Calculated properties

wurtzite AlN, complex of a Be dopant on an Al site and a Sc dopant on an Al site / DFT (r2SCAN) / pair binding energy for Be(Al)[0] + Sc(Al)[0] → (Be(Al)–Sc(Al))[0] (isolated defects minus complex): 0.08 eV / pair binding energy for Be(Al)[-1] + Sc(Al)[0] → (Be(Al)–Sc(Al))[-1] (isolated defects minus complex): 0.10 eV
La3Rh7Sb4 in C2/m, #12 / DFT (r2SCAN) / ρλ along the worst axis: 43.4 ×10⁻¹⁶ Ω m²
SrNb4O8 in Cm, #8 / DFT (r2SCAN) / C46: -12.7 GPa
LaIrC2 in Amm2, #38 / DFT (r2SCAN) / intraband plasma frequency: 1.79 eV / √⟨v_F²⟩: 3.40 ×10⁵ m/s / bulk resistivity × electron mean free path: 54.7 ×10⁻¹⁶ Ω m² / min. plasma freq.: 1.63 eV / ω_p,max: 1.96 eV / product of resistivity and electron mean free path along the most favourable axis: 49.2 ×10⁻¹⁶ Ω m²
BeP2 in C2/c, #15 / DFT (r2SCAN) / energy above hull (E_hull): 0.0 meV atom⁻¹ / energy of cohesion: 3.92 eV/atom / mass per unit volume: 2.49 g/cc [expt.: BeP2 (phase not stated): density 2.49 g/cm³]
Ti2CrN in R-3m / DFT (LDA) / calculated band gap E_g: 0.00 eV
Ba3La2YTe6 in C2/m, #12 / r2SCAN+rVV10 / intraband plasma frequency: 3.45 eV / √⟨v_F²⟩: 5.83 ×10⁵ m/s / bulk resistivity × electron mean free path: 24.9 ×10⁻¹⁶ Ω m² / min. plasma freq.: 3.24 eV / ω_p,max: 3.56 eV / product of resistivity and electron mean free path along the most favourable axis: 23.5 ×10⁻¹⁶ Ω m²
Y2Cu3Si in Pmm2, #25 / DFT (r2SCAN) / bulk elastic modulus: 91 GPa